{"formula": "ZnSiAsP", "sg": "I212121", "xc": "r2SCAN", "electron Fröhlich parameter αe": 0.156, "electron polaron stabilization energy [meV]": 6.8, "conduction-band polaron mass [m_e]": 0.37, "αh": 0.157, "hole polaron binding energy [meV]": 6.8, "mean polar LO phonon energy [meV]": 44}
{"formula": "hafnium titanate", "sg": "P1, triclinic", "xc": "r2SCAN", "electron Fröhlich parameter αe": 6.98, "αh": 4.49, "hole polaron binding energy [meV]": 401, "mean polar LO phonon energy [meV]": 84}
{"formula": "Bi4V2O11", "sg": "Cm, monoclinic", "xc": "r2SCAN", "electron Fröhlich parameter αe": 3.61, "electron polaron stabilization energy [meV]": 183, "conduction-band polaron mass [m_e]": 4.0, "αh": 4.61, "hole polaron binding energy [meV]": 240, "mean polar LO phonon energy [meV]": 48}
{"formula": "bismuth bromide", "sg": "C2/m, monoclinic", "xc": "r2SCAN+rVV10 and r2SCAN", "electron Fröhlich parameter αe": 2.76, "electron polaron stabilization energy [meV]": 56, "conduction-band polaron mass [m_e]": 1.3, "αh": 5.55, "mean polar LO phonon energy [meV]": 20}
{"formula": "MgZnSe2", "sg": "Pmn21", "xc": "r2SCAN+rVV10 and r2SCAN", "electron Fröhlich parameter αe": 0.540, "electron polaron stabilization energy [meV]": 19, "conduction-band polaron mass [m_e]": 0.19, "αh": 1.25, "hole polaron binding energy [meV]": 46, "mean polar LO phonon energy [meV]": 36}
{"formula": "BaCdSbF", "sg": "P4/nmm", "xc": "r2SCAN+rVV10 and r2SCAN", "electron Fröhlich parameter αe": 0.921, "electron polaron stabilization energy [meV]": 23, "conduction-band polaron mass [m_e]": 0.24, "mean polar LO phonon energy [meV]": 24}
{"formula": "Ag3In2GaSe6", "sg": "C2, monoclinic", "xc": "r2SCAN+rVV10 and r2SCAN", "electron Fröhlich parameter αe": 0.214, "electron polaron stabilization energy [meV]": 5.1, "conduction-band polaron mass [m_e]": 0.077, "αh": 0.481, "hole polaron binding energy [meV]": 11, "mean polar LO phonon energy [meV]": 24}
{"formula": "Ag2Ti4O9", "sg": "C2/m", "xc": "r2SCAN", "electron Fröhlich parameter αe": 5.27, "mean polar LO phonon energy [meV]": 73}
{"formula": "Sn2O3", "sg": "R-3", "xc": "r2SCAN+rVV10 and r2SCAN", "electron Fröhlich parameter αe": 1.87, "electron polaron stabilization energy [meV]": 123, "conduction-band polaron mass [m_e]": 1.5, "αh": 1.48, "hole polaron binding energy [meV]": 98, "hole polaron effective mass [m_e]": 0.89}
{"formula": "barium sulfate", "sg": "Cmcm, orthorhombic", "xc": "r2SCAN", "electron Fröhlich parameter αe": 3.74, "electron polaron stabilization energy [meV]": 152, "conduction-band polaron mass [m_e]": 1.2, "mean polar LO phonon energy [meV]": 38}